DFT results

r²SCAN predicts that rhombohedral rubidium palladium fluoride Rb$_{3}$Pd$_{4}$F$_{12}$ (R$\bar{3}$m, No. 166) has a D$_{calc}$ of 4.98 g/cm3, an energy above the convex hull of competing phases of 28 meV/atom, a cohesive energy E$_{c}$ of 3.53 eV per atom and a DOS at the Fermi level of 0.23 per eV per atom.
HISS predicts that orthorhombic titanium vanadium silicide Ti$_{2}$VSi$_{3}$ (Amm2, No. 38) has a computed band gap of 0.00 eV.
r²SCAN gives orthorhombic thulium cobalt silicide TmCoSi$_{3}$ (Cmmm, No. 65) a shear modulus μ of 83 GPa and an elastic modulus (E) of 207 GPa.
PBEsol gives Sc4O4N (R-3m) a net magnetic moment μ of 0.00 μ_B/atom.
r2SCAN with spin-orbit coupling, self-consistent gives hexagonal Fe-Ni compound FeNi$_{7}$ (P$\bar{6}$m2, No. 187) a K (self-consistent r2SCAN+SOC) of 0.18 MJ/m³ and a self-consistent r2SCAN magnetic anisotropy energy per magnetic atom of 0.012 meV.
r2SCAN+rVV10 gives FeP$_{2}$ (101) (Pnnm) grown on InGaN$_{2}$ (100) (Pmc2$_{1}$) [wurtzite (11-20)] a work of interfacial separation of 2.73 J/m2, a shortest nearest-neighbor distance across the interface of 1.76 angstrom and an interfacial dipole of 1.18 eV.
r²SCAN gives monoclinic SrCaCrNbO$_{6}$ (Pc, No. 7) a shear modulus μ of 100 GPa and an elastic modulus (E) of 252 GPa.
r²SCAN predicts that BaCuO2 (Cmcm) (at 600 K) has a cubic-to-harmonic force ratio in percent at classical thermal displacements of 28, a 100 × τ$_{4ph}$⁻¹/τ$_{total}$⁻¹ for heat-carrying modes of 11 and a percentage of κ$_{lat}$ carried by phonon coherences of 10.
HSE06 gives trigonal Mo$_{4}$Sb$_{6}$Te$_{17}$ (P312, No. 149) a computed band gap of 0.74 eV.
r2SCAN+rVV10 predicts that LaCd (111) (Pm$\bar{3}$m) grown on YPt$_{3}$ (111) (Pm$\bar{3}$m) has a work of interfacial separation of 3.22 J/m2, a shortest nearest-neighbor distance across the interface of 2.74 angstrom and a ΔΦ (LaCd relative to YPt$_{3}$) of -0.999 eV.
HSE06 predicts that hexagonal PbCdOS (P6$_{3}$mc, No. 186) has a computed smallest direct gap of 2.84 eV, a computed fundamental gap including spin–orbit effects of 2.48 eV and a computed minimum direct band gap with spin-orbit coupling of 2.67 eV.
r²SCAN predicts that monoclinic sodium bismuth plutonium sulfide Na$_{3}$BiPu$_{2}$S$_{6}$ (C2/m, No. 12) has a main component V$_{zz}$ of the EFG tensor at Bi of -5.62 ×10²¹ V/m², a η$_{Q}$(Bi) of 0.06, a Bi quadrupolar coupling constant C$_{Q}$ (absolute value) of 57.3 MHz and a position of the highest-frequency peak in the bismuth NQR spectrum of 9.55 MHz.